DFT results

Q: What does r2SCAN with HSE06 band edges give for Cd on Ag's site in Ag2SO3 in P21/c (site 4e at 0.37 0.11 0.56, in the growth that favours it most)?
A: The formation energy with Fermi level at valence band top (charge +1) is 0.14 eV, the formation energy with Fermi level at valence band top (charge 0) is 2.45 eV and the formation energy with Fermi level at valence band top (charge -1) is 4.81 eV.

Q: What does r2SCAN+rVV10 give for monoclinic Ag2PuSe4Tl2 in #12?
A: The electron density of states mass is 6.8 m_e, the effective density of conduction states at 300 K is 4.4e+20 per cm³, the distance to the next conduction band of its spin is 0.03 eV, the hole mass is 1.3 m_e, the hole density of states mass is 1.9 m_e and the effective density of valence states at 300 K is 6.6e+19 per cm³.

Q: What does r2SCAN+rVV10 give for a (061) slab of orthorhombic Ba2GaTe5Y in #36 (remark: perhaps lowered by a distortion)?
A: The surface energy is 0.6 J/m2.

Q: What does HSE06 hybrid DFT give for triclinic AuInMgTe3 in #1?
A: The volume is 33 Å³/atom.

Q: What does r2SCAN meta-GGA give for tetragonal Hf2IrN2 in #139?
A: The lowest plasmon is 16.65 eV, the interband onset is 0.36 eV, the sunlight absorbed by an opaque piece is 53 % and the daylight through a 10 nm film is 55 %.

Q: What does r2SCAN meta-GGA give for a-Fe0.58Ga0.2B0.22 (remark: a learned potential made the glass)?
A: The density is 7.285 g/cm³, the mean coordination is 11.645, the mean bond length is 2.476 Å and the formation energy is 0.011 eV/atom.

Q: What does r2SCAN with HSE06 band edges give for a nitrogen-on-oxygen substitution in spinel Ga2O4Zn (optimal growth conditions for forming the defect)?
A: The formation energy with Fermi level at valence band top (charge +3) is -0.08 eV, the formation energy with Fermi level at valence band top (charge +2) is 0.52 eV, the formation energy with Fermi level at valence band top (charge 0) is 2.77 eV and the formation energy with Fermi level at valence band top (charge -1) is 4.85 eV.

Task: estimate the r2SCAN+SOC result for n-type conduction in monoclinic OsPS in #14 (remark: The undoped crystal's own electrons and holes change the coefficient by 10 μV/K or more up to 10¹⁹ per cm³ at 900 K, and the second set's often at heavier doping and lower temperature too. Those values hang on the gap, and on giving electrons and holes the same relaxation time. r2SCAN usually makes a gap too narrow. HSE06 gives these bands a gap of 1.56 eV).
Answer: highest power factor over relaxation time (with a coefficient of at least 100 microvolt per K, 300 K) 8.4 ×10¹⁰ W/(m K² s)